{"formula": "La3TiAl2O9", "sg": "P-3m1", "xc": "DFT-PBE", "cell volume V [Å³]": 173.0, "number of atoms in the cell": 15}